Ti<sub>2</sub>RhIrAs<sub>2</sub> [Pm, no. 6], Sn replacing As, site 1b at 0.62 0.5 0.38 / r²SCAN with HSE06 band edges / transition level above valence band (0/-1) 0.02 eV / transition level below conduction band (0/-1) 1.71 eV
C14H14BrNO5 [P21] / r²SCAN+rVV10 / electrons per atom (filled shells, C 2p) 2.7 / band centre from the valence band top (filled shells, C 2p) -4.78 eV / electrons per atom (filled shells, H 1s) 0.7 / band centre from the valence band top (filled shells, H 1s) -5.16 eV / electrons per atom (filled shells, O 2p) 4.4 / band centre from the valence band top (filled shells, O 2p) -3.61 eV
anti-rutile Ti<sub>2</sub>N, O replacing N, 1 in 8 / r2SCAN meta-GGA / substitution energy -1.5 eV
Hf<sub>2</sub>PSe<sub>2</sub> [R-3m, no. 166] / r2SCAN meta-GGA / plasma energy (a) 4.6 eV / plasma energy (c) 1.1 eV
MnFe<sub>2</sub>Br<sub>8</sub> [C2/m, no. 12] / r²SCAN+U+rVV10 / energy of formation -0.8 eV per atom
Ni3Sc12N12H2 [P21/m] / r2SCAN meta-GGA / net moment 0.0 μB per atom
agmantinite (Ag<sub>2</sub>MnSnS<sub>4</sub>) / r2SCAN meta-GGA / electron density of states mass 0.25 m_e / effective density of conduction states at 300 K 3.2e+18 per cm³ / distance to the next conduction band of its spin 0.71 eV / hole mass 1.8 m_e / hole density of states mass 2.3 m_e / effective density of valence states at 300 K 8.6e+19 per cm³
CaMn<sub>2</sub>Al<sub>10</sub> [Fmmm, no. 69] / r2SCAN meta-GGA / largest atomic moment 2.64 μB / magnetisation 0.25 T / size of the spin polarisation at Fermi level 23 % / lead of parallel spins over the best other order 5 meV per magnetic atom
Ni<sub>3</sub>Pt<sub>2</sub>Zn<sub>4</sub> [C2/m, no. 12] / r2SCAN meta-GGA / interband ε2 (0.5 eV) 75 / interband ε2 (0.75 eV) 48 / interband ε2 (1 eV) 37 / interband ε2 (1.25 eV) 31 / interband ε2 (1.5 eV) 25 / interband ε2 (2 eV) 17
amorphous C<sub>0.42</sub>B<sub>0.33</sub>H<sub>0.25</sub> (2.004 g/cc) / r²SCAN+rVV10 (remark: a learned potential made the glass; this method failed its lab check; its conductivities tend to be low) / Allen-Feldman thermal conductivity (100 K) 0.389 W/(m K) / Allen-Feldman thermal conductivity (150 K) 0.659 W/(m K) / Allen-Feldman thermal conductivity (200 K) 0.904 W/(m K) / Allen-Feldman thermal conductivity (250 K) 1.11 W/(m K) / Allen-Feldman thermal conductivity (400 K) 1.51 W/(m K) / Allen-Feldman thermal conductivity (500 K) 1.67 W/(m K)
Ba<sub>2</sub>NiZrS<sub>5</sub> [Cmc2<sub>1</sub>, no. 36], at 300 K / r²SCAN+rVV10 / lattice thermal conductivity within one 100 nm grain (a) 2.9 W/(m K) / lattice thermal conductivity within one 100 nm grain (b) 0.68 W/(m K) / lattice thermal conductivity within one 100 nm grain (c) 0.88 W/(m K)
KCdAu<sub>3</sub>(CN)<sub>6</sub> [P312, no. 149] / r²SCAN+SOC / r2SCAN gap with the coupling 2.10 eV
BaHf(PO<sub>4</sub>)<sub>2</sub> [P-3m1, no. 164] / r²SCAN+SOC / valence spin splitting 0.00 meV / valence spin splitting coefficient α 0.00 eV Å / conduction spin splitting 0.00 meV / conduction spin splitting coefficient α 0.00 eV Å
BaIr<sub>2</sub>In<sub>9</sub> [P6/mmm, no. 191] / r2SCAN meta-GGA / width of hyperbolic range 0.00 eV / mean interband ε2 from 800 to 2500 nm 28
LaNiBi<sub>2</sub> [P4/nmm, no. 129] / r2SCAN meta-GGA / volume 26 Å³ per atom
Y<sub>3</sub>Mg<sub>4</sub>Ag [P4/mmm, no. 123] / r2SCAN meta-GGA / Curie Weiss temperature 61 K
CrNb<sub>2</sub>Te<sub>2</sub>Se<sub>4</sub> [P1, no. 1] / r²SCAN+rVV10 / mean Bader basin volume (Cr) 12.0 Å³ / mean Bader basin volume (Nb) 13.9 Å³ / mean Bader basin volume (Te) 31.5 Å³ / mean Bader basin volume (Se) 27.3 Å³
MnRuPtAl [F-43m] / DFT-LDA / theoretical band gap 0.0 eV
Ba<sub>2</sub>P(001) surface [Fd-3m, no. 227], 16.4 Å film / PBEsol+D3(BJ)-ATM / theoretical band gap 0.0 eV
CrAu<sub>6</sub>Al<sub>2</sub> [Fmmm, no. 69] / r2SCAN meta-GGA / field gradient Vzz (Cr) -1.62 ×10²¹ V/m² / field gradient's asymmetry (Cr) 0.41 / quadrupole coupling size (Cr) 5.89 MHz / highest NQR line (Cr) 3.03 MHz / field gradient Vzz (Al) -0.53 ×10²¹ V/m² / field gradient's asymmetry (Al) 0.88
Rb<sub>7</sub>ZrP<sub>4</sub> [Pmn2<sub>1</sub>, no. 31] / r²SCAN+rVV10 / site moments (Zr) -0.05 μB
NaLiYScSeS<sub>3</sub> [R3m, no. 160] / Meep, on r²SCAN with the gap of HSE06 / wire grid's extinction ratio at 193 nm 53.3 dB / wire grid's transmittance at 193 nm 28 %
ZnBe<sub>3</sub>Mo<sub>4</sub>N<sub>8</sub> [Pm, no. 6] / r2SCAN meta-GGA / energy of formation -0.8 eV per atom
C19H14O3 [P-1] / r²SCAN+rVV10 / mean Bader charge (C) 0.14 e / mean Bader charge (H) 0.07 e / mean Bader charge (O) -1.19 e